According to r2SCAN + spin-orbit coupling, AgLaBaTe<sub>2</sub>S [Cmcm, no. 63] has an intrinsic Seebeck coefficient along the a axis at 600 K of -49 μV K⁻¹, an intrinsic Seebeck coefficient along the a axis at 900 K of -98 μV K⁻¹, an intrinsic b-axis thermopower at 600 K of 64 μV K⁻¹, an intrinsic b-axis thermopower at 900 K of 34 μV K⁻¹, a thermopower S (undoped, c direction, 600 K) of -840 μV K⁻¹ and a thermopower S (undoped, c direction, 900 K) of -508 μV K⁻¹. According to derived from AMSET without the carriers' screening of phonons (r2SCAN's bands fitted to HSE06's, with spin-orbit coupling), and from the phonons' Boltzmann equation (r2SCAN), chalcopyrite GaCuS<sub>2</sub> [I-42d, no. 122] has a maximum n-type thermoelectric figure of merit at 600 K (κ<sub>L</sub> scaled from 300 K) of 0.070. At the DFT (PBEsol) level, ordered Mg<sub>0.8</sub>Hg<sub>0.2</sub>O [C2/m, no. 12] shows a frequency of the lowest Γ-point optical mode (negative values denote imaginary frequencies) of 80.96 cm-1, a mean clamped-ion dielectric constant of 4.337, a κ<sub>l</sub>,avg (300 K) of 4.351 W m-1 K-1, a directionally averaged lattice thermal conductivity at 300 K without isotope scattering of 4.394 W m-1 K-1 and a static refractive index n(0) averaged over directions of 2.083. According to DFT (r2SCAN), the zinc chromium titanium sulfide ZnCrTiS<sub>4</sub> [Imma, no. 74] has a bulk modulus B of 90 GPa. According to DFT (r2SCAN), intermetallic YNiAl<sub>3</sub> [Pnma, no. 62] (remark: metallic, and in good metals electrons carry most of the heat) has a κ<sub>el</sub> at 300 K from the Wiedemann–Franz relation of 32 W m-1 K-1, a K/G of 1.53, a speed of longitudinal sound waves of 6.58 km s⁻¹, a transverse wave speed c<sub>T</sub> of 3.89 km s⁻¹, an average sound velocity of 4.31 km s⁻¹, a Debye temperature of 496 K and a minimum lattice thermal conductivity of 1.2 W m-1 K-1. At the DFT (r2SCAN) level, the yttrium platinum germanide YPtGe [Imm2, no. 44] shows a negative of the reaction energy for N<sub>2</sub> uptake of 2.50 eV per molecule and a first-step gravimetric N<sub>2</sub> capacity of 2.0 %. According to DFT (r2SCAN), the lanthanum rhodium arsenide LaRhAs [P6<sub>3</sub>/mmc, no. 194] has a reflectance dip wavelength of 520 nm and a reflectance at the local minimum of the reflection spectrum of 30 %. At the HSE06 + spin-orbit coupling level, the tungsten nitride WN<sub>2</sub> [Fd-3m, no. 227] shows a S (undoped, 900 K) of -188 μV K⁻¹. At the DFT (r2SCAN) level, the barium scandium silicide BaScSi [P4/nmm, no. 129] shows a volume-normalized absorption cross section of a small nanosphere in water (400–700 nm) of 14 μm²/μm³ and a volume-normalized absorption cross section of a small nanosphere in water (700–1350 nm) of 5.7 μm²/μm³. At the r2SCAN+U level, CrSiF<sub>6</sub> [P-1, no. 2] (absolute temperature 300 K) shows a median velocity of phonons carrying heat along the worst-conducting direction of 2.3 km s⁻¹ and a median relaxation time of heat-carrying phonons along the lowest-κ direction of 3.8 ps. According to DFT (r2SCAN), a (010)-oriented surface of cesium lutetium magnesium telluride CsLuMgTe<sub>3</sub> [Cmcm, no. 63] has a VBM depth below vacuum of 2.90 eV. At the DFT (PBEsol) level, the barium bismuth niobium oxide Ba<sub>2</sub>BiNbO<sub>6</sub> [C2/m, no. 12] shows an elastic Debye temperature θ<sub>D</sub> of 330.5 K. At the DFT (r2SCAN) level, La6AuZn2 [Fmmm] shows a density of states at the Fermi level of 0.83 per eV per atom. At the DFT (r2SCAN) level, Ca13Nb3Si8O36 [P1] shows a ⟨q<sub>Bader</sub>⟩(Ca) of 1.63 e, a ⟨q<sub>Bader</sub>⟩(Nb) of 2.74 e, a ⟨q<sub>Bader</sub>⟩(Si) of 3.31 e and a ⟨q<sub>Bader</sub>⟩(O) of -1.55 e. According to r2SCAN+rVV10, the (10-11) surface of KCaPt6B2 [P6/mmm] has a surface energy σ of 1.54 J m⁻². At the HSE06 + spin-orbit coupling level, the barium calcium silicide BaCaSi [Pnma, no. 62] shows an a-axis electrical conductivity per relaxation time σ/τ of the undoped material at 600 K of 0.0067 ×10¹⁸ per Ω m s, an a-axis electrical conductivity per relaxation time σ/τ of the undoped material at 900 K of 0.10 ×10¹⁸ per Ω m s, a b-axis electrical conductivity per relaxation time σ/τ of the undoped material at 600 K of 0.016 ×10¹⁸ per Ω m s, a b-axis electrical conductivity per relaxation time σ/τ of the undoped material at 900 K of 0.25 ×10¹⁸ per Ω m s, an intrinsic electrical conductivity in the c direction divided by the relaxation time at 600 K of 0.0067 ×10¹⁸ per Ω m s and an intrinsic electrical conductivity in the c direction divided by the relaxation time at 900 K of 0.10 ×10¹⁸ per Ω m s. According to DFT (r2SCAN), the zirconium copper germanide ZrCuGe<sub>2</sub> [P4/nmm, no. 129] has an average DOS within approximately ±0.2 eV of the Fermi level of 0.393 states/eV per atom. At the DFT (r2SCAN) level, intermetallic YNi<sub>2</sub>Al [P6<sub>3</sub>/mmc, no. 194] shows an aluminum electric field gradient (V<sub>zz</sub>) of 3.94 ×10²¹ V/m², an EFG asymmetry (Al) of 0.00, a magnitude of the Al quadrupole coupling constant of 14.0 MHz and a highest zero-field quadrupole resonance frequency of the Al nuclei of 4.19 MHz. According to DFT (r2SCAN), intermetallic WMnFeGa [F-43m, no. 216] has a modulus of rigidity of 94.0 GPa, a modulus of elasticity of 238 GPa, a Poisson's coefficient ν of 0.27, a calculated density of 11.4 g/cm³, a bulk modulus −V(∂P/∂V) of 170 GPa and a universal anisotropy index (5G_V/G<sub>R</sub> + K<sub>V</sub>/K<sub>R</sub> − 6) of 1.1. At the DFT (r2SCAN) level, Sr2GeO4 [Ama2] shows a first-neighbor distance r(Ge–O) of 1.76 Å and a first-neighbor distance r(Sr–O) of 2.35 Å. According to hybrid DFT (HSE06), Mn(HSO<sub>4</sub>)<sub>2</sub>·H<sub>2</sub>O [P2<sub>1</sub>/c, no. 14] has a calculated energy band gap of 6.22 eV. At the RPA@r2SCAN level, YRh2NiB [P4/mmm] shows a heat of formation of -0.71 eV/atom. At the r2SCAN+rVV10 level, the 119Sn Mössbauer parameters of intermetallic InSn<sub>2</sub>Bi [P4/mmm, no. 123] shows a δ<sub>IS</sub> (Sn, rel. to CaSnO<sub>3</sub> or SnO<sub>2</sub>) of 3.02 mm/s, a tin quadrupole splitting Δ of 0.20 mm/s, a tin electric field gradient (V<sub>zz</sub>) of -2.11 ×10²¹ V/m² and an EFG asymmetry (Sn) of 0.90. According to r2SCAN+rVV10 with HSE06 band edges, a pyrite CoS<sub>2</sub>(100)/tetragonal AlInP<sub>2</sub>(001) [zincblende (100)] Schottky contact (remark: this method failed a lab check: a barrier's change between two metals on one substrate) has a Schottky barrier height for electrons of 1.42 eV and a Schottky barrier height for holes of 0.77 eV.